Calculated properties

r²SCAN+U predicts that Na3Fe3TiO8 (P2/m) has a formation enthalpy of -2.1 eV atom⁻¹.
LDA gives tetragonal YGaN2 (P-4m2, No. 115) (under biaxial strain of -3% in the (001) plane, other dimensions fixed) a directionally averaged hole effective mass (harmonic mean) of 1.211 mₑ.
phonons alone in PBEsol, at 300 K gives KAlGe (P4/nmm) a 300 K mean free path of conduction electrons of 8.0 nm.
r2SCAN predicts that monoclinic CsRbSeO4 (C2/m, No. 12) has a net spin moment of 0.0 μB per atom.